Calculated properties

orthorhombic Ti16PbGe7O48 (P222) by HSE => volume of the unit cell 1436 Å³, number of atoms in the cell 72
monoclinic Bi5Sn2Ba4 (P2/m) by r2SCAN+rVV10 => volume of the unit cell 412.6 Å³, number of formula units Z 1
monoclinic SrFeC4N4 (C2/m) by r²SCAN => volume of the unit cell 354.0 Å³, number of atoms in the cell 20
hexagonal Mo6Mg3Rb2O16 (P63/mmc) by r²SCAN => volume of the unit cell 702.0 Å³, number of formula units Z 2